First-principles data

1. TiMo3Se2Te6 (P3m1): r2SCAN+rVV10 volume of the unit cell (Z = 1) 299.1 Å³
2. CsBeSb (P-6m2, #187): r²SCAN volume of the unit cell (3 atoms) 96.91 Å³
3. BAlAsBi (P3m1, #156): SevenNet-l3i5 (machine-learned potential) volume of the unit cell (Z = 1) 90.84 Å³
4. rock-salt CaTe (Fm-3m): r2SCAN+rVV10 volume of the unit cell 255.8 Å³, number of formula units Z 4
5. HfZrSb (C2/c, #15): GGA-PBEsol volume of the unit cell 520.1 Å³, number of atoms in the cell 24
6. Ti3Fe5P4 (Pm, #6): r²SCAN volume of the unit cell 146.0 Å³, number of atoms in the cell 12, volume per atom 12.17 Å³
7. La3Ni2Si2 (Immm, #71): r²SCAN volume of the unit cell (14 atoms) 323.5 Å³, volume per atom 23.11 Å³
8. LaAg35 (P-6m2, #187): LDA volume of the unit cell 593.3 Å³, number of formula units Z 1, volume per atom 16.48 Å³
9. ScB2As3 (P-3m1, #164): LDA volume of the unit cell 183.5 Å³, number of atoms in the cell 12, volume per atom 15.29 Å³
10. TlNbB2O6 (Pna21, #33): r²SCAN volume of the unit cell 548.0 Å³, number of atoms in the cell 40, volume per atom 13.70 Å³
11. MgCu2GeTe4 (I-4, #82): GGA-PBE volume of the unit cell (Z = 2) 476.4 Å³
12. Zr6GaAl (P-6m2): r²SCAN volume of the unit cell 166.9 Å³, number of formula units Z 1